hexagonal Ta4GeB2As [P-6m2]; r²SCAN; volume 14.7 Å³ per atom